Computed values

Calculations on PdNi₇Si₈(010) surface (P-1, no. 2) (no spin) with DFT-r2SCAN yield a specific surface energy of 1.81 J m⁻².
Calculations on Ta₂Mn₃Se₈ (Pbam, no. 55) with DFT-HSE06 yield a calculated energy gap for one spin direction of 1.00 eV.
With DFT-r2SCAN, we obtain for GaIn₇O₁₂ (C2/c, no. 15) a mass per unit volume of 6.98 g/cm^3, a decomposition energy (negative if stable) of 19 meV atom⁻¹ and a cohesive energy of the solid of 4.55 eV/atom.
With r2SCAN+rVV10, we obtain for orange HgI₂ (P4₂/nmc, no. 137) a formation energy per atom of -0.33 eV/atom. As measured, HgI2 (red α, tetragonal, P42/nmc) has a formation enthalpy of -105.4 kJ/mol, or -0.3641 eV/atom.
With DFT-r2SCAN, we obtain for Sc2RhAg (P4/mmm) a maximum ρλ over the transport axes of 13.6 ×10⁻¹⁶ Ω m².
Calculations on a neutral Cd monovacancy in CdHgS₂ (P-4m2, no. 115) (Cd-rich) with r2SCAN+rVV10 yield a defect formation enthalpy ΔHf of 3.47 eV.
Calculations on rock-salt HfB with DFT-r2SCAN yield a calculated bandgap energy of 0.00 eV. As measured, it has a band gap of 0 eV (cubic, a metal, no gap).
With DFT-r2SCAN, we obtain for NiCuZn2 (Cmmm) an interband ε2 at 0.5 eV of 44, an interband ε2 at 0.75 eV of 35, an interband ε2 at 1 eV of 12, an interband ε2 at 1.25 eV of 12, an interband ε2 at 1.5 eV of 15 and an interband ε2 at 2 eV of 14.
Calculations on Hg₃Sr (P6₃/mmc, no. 194) with DFT-r2SCAN yield an elastic constant C11 of 43.5 GPa, an elastic constant C12 of 31.9 GPa, an elastic constant C13 of 30.3 GPa, an elastic constant C33 of 62.0 GPa and an elastic constant C44 of 11.5 GPa.
With DFT-r2SCAN, we obtain for Rh4IrAl5 (P4/mmm) a reflectance at 450 nm of 41 %, a reflectance at 550 nm of 44 %, a reflectance at 633 nm of 47 % and a reflectance at 650 nm of 48 %.
With r2SCAN+rVV10, we obtain for MgSrN (Cmcm, no. 63) a CIE L* of 43, an a* coordinate in CIELAB color space of -17, a CIELAB b* of -8 and a chroma C* of 19.
With DFT-HSE06, we obtain for a random substitutional alloy of Cu₂ZnGeS₃.₅₈₃Se₀.₄₁₇ (I-42m, no. 121) a calculated band-gap bowing of 0.14 eV.
Calculations on VPtO₄ (I4₁md, no. 109) with DFT-r2SCAN yield a hull distance of 37 meV atom⁻¹, a cohesive energy of the solid of 5.27 eV/atom, a mass per unit volume of 8.30 g/cm^3 and a formation enthalpy with spin-orbit coupling of -1.668 eV/atom.
Calculations on CdCN₂ (R-3m, no. 166) with r2SCAN+rVV10 yield a shear modulus μ of 21 GPa and a Young's modulus (Y) of 59 GPa.
Calculations on WSn₂O₅ (P2₁/c, no. 14) with DFT-HSE06 yield a calculated bandgap energy of 2.86 eV.
With DFT-r2SCAN, we obtain for In₈CuSr₂ (P4/mmm, no. 123) an absolute value of the nuclear quadrupole coupling constant of copper of 3.61 MHz and a maximum copper nuclear quadrupole resonance (NQR) frequency of 1.80 MHz.